Compound & Symmetry & Case & Method & Remark & Result \\
\hline
Ti3Ni7B2 & R-3m & - & r2SCAN & - & maximum local magnetic moment 0.74 μ_B; magnetization 0.32 T; magnitude of the spin polarization at the Fermi level 46 %; energy change from FM to the most stable non-FM ordering 39 meV per magnetic atom \\
AlCuNi & P3m1 & - & LDA & - & lowest Γ-point phonon frequency excluding acoustic modes (imaginary reported as negative) 113.5 1/cm \\
Cu4LaBaO8 & Cmmm & - & r2SCAN & the magnetic order is undecided & magnetic moment 0.1 μ_B/atom \\
WTe2Cl6 & P-1 & - & r2SCAN+U+rVV10 & - & ρ 4.33 g/cm³; signed distance to the hull of all other phases (positive above) 41 meV/atom \\
Br (bromine) & Cmcm & - & r2SCAN+D3 & - & formation energy from the elements 0.1 eV atom⁻¹ \\
AuRhLa2 & Amm2 & - & r2SCAN & - & ρ 9.32 g/cm³; E_coh per atom 5.02 eV atom⁻¹; DOS at the Fermi level 0.60 per eV per atom \\
Al4B4N4AsP3 & P-6m2 & - & PBE+D4 & doubtful: it includes the strain energy of another functional's geometry & formation energy from the elements -0.4 eV atom⁻¹ \\
BPO4 & F-43m & - & r2SCAN & - & magnetic moment 0.0 μ_B/atom \\
NdOI & P4/nmm & freestanding sheet, 1L & PET-OMat-S+D3(BJ) (machine-learned potential) & - & energy of cleavage 0.3 J m-2 \\
MoZrSi2 & R-3m & at the lattice parameters of ZrTaSi2 & SevenNet-0 (machine-learned potential) & doubtful: it relaxed to a cell whose proportions differ from the given one's by over 8% & stiffness matrix element C11 125.8 GPa; stiffness matrix element C12 109.4 GPa; stiffness matrix element C13 121.3 GPa; stiffness matrix element C33 114.3 GPa; stiffness matrix element C44 68.70 GPa \\
Al3Zn & Pm-3m & - & r2SCAN & - & magnetic moment 0.0 μ_B/atom \\
Hf2Ge & I4/mcm & biaxially strained by +1.5% in the (001) plane & PBE+SOC & - & DOS near EF (about ±0.2 eV) 0.407 states/eV per atom \\